Compound & Symmetry & Method & Remark & Net magnetic moment [μB/formula unit] \\
\hline
ZnFe3O6 & R3 & r²SCAN+U & the magnetic order is undecided & 1.0 \\